DFT results

PdSnTe (palladium tin telluride) (No. 216) was studied in SevenNet-l3i5 (machine-learned potential), where its minimum optical phonon frequency ω_min at the Γ point (imaginary modes negative) equals 43.21 cm^-1.

CsKAg₂O₄ (cesium potassium silver oxide) (No. 5) ((001) biaxial strain, ε = -1%) was studied in DFT (PBEsol), where its minimum optical phonon frequency ω_min at the Γ point (imaginary modes negative) equals 57.92 cm^-1, its mean electronic dielectric constant ε_∞ equals 3.885 and its directionally averaged long-wavelength refractive index equals 1.971.

intermetallic MgPd₂Zn₃ (No. 191) was studied in HSE06 hybrid DFT, where its minimum optical phonon frequency ω_min at the Γ point (imaginary modes negative) equals 26.67 cm^-1.

Within r2SCAN meta-GGA, K₃TaSeTe₃ (No. 160) ([11̄00] axis strained uniaxially by +0.8%) is found to have a minimum optical phonon frequency ω_min at the Γ point (imaginary modes negative) of 46.04 cm^-1.

Ga₂AlAsSb₂ (No. 119) was studied in HSE06 hybrid DFT, where its minimum optical phonon frequency ω_min at the Γ point (imaginary modes negative) equals 60.16 cm^-1.

Within HISS, NbAg5 (P4/mmm) is found to have a minimum optical phonon frequency ω_min at the Γ point (imaginary modes negative) of 51.41 cm^-1.

Within DFT (PBEsol), Zn₄S₂SeTe (No. 82) is found to have a minimum optical phonon frequency ω_min at the Γ point (imaginary modes negative) of 70.10 cm^-1, a mean electronic dielectric constant ε_∞ of 7.265, an average lattice thermal conductivity at 300 K of 13.32 W/m-K, a phonon thermal conductivity perpendicular to the c-axis at 300 K of 13.24 W/m-K, a lattice contribution to the c-axis thermal conductivity at 300 K of 13.48 W/m-K and an average lattice thermal conductivity of the isotopically pure crystal at 300 K of 14.05 W/m-K.

CsKAg₂Te₂ (cesium potassium silver telluride) (No. 164) was studied in PET-OMAD-S (machine-learned potential), where its minimum optical phonon frequency ω_min at the Γ point (imaginary modes negative) equals 36.00 cm^-1.

Within PET-OMAD-S (machine-learned potential), Au₅AgSi (gold silver silicide) (No. 123) is found to have a minimum optical phonon frequency ω_min at the Γ point (imaginary modes negative) of 52.21 cm^-1.

YVOSe₂ (No. 12) (pressure: 2.5 GPa) was studied in DFT (PBEsol), where its minimum optical phonon frequency ω_min at the Γ point (imaginary modes negative) equals 81.21 cm^-1.

InGaSSe₂ (No. 9) ((010) plane strained biaxially by -1.5%, remaining dimensions unchanged) was studied in DFT (PBEsol), where its minimum optical phonon frequency ω_min at the Γ point (imaginary modes negative) equals 45.92 cm^-1.

Within r2SCAN meta-GGA, PtZnGe₄N₄ (No. 132) (remark: doubtful: two programs disagree under PBEsol) is found to have a minimum optical phonon frequency ω_min at the Γ point (imaginary modes negative) of -94.60 cm^-1.